Simulation summary

CuAl8 intermetallic [#139], (110) slab, 11.9 Å film by DFT (r2SCAN) -> DOS near EF (about ±0.2 eV) 0.364 states/eV per atom
TiPt2Ga intermetallic [#194] by mBEEF -> DOS near EF (about ±0.2 eV) 0.460 states/eV per atom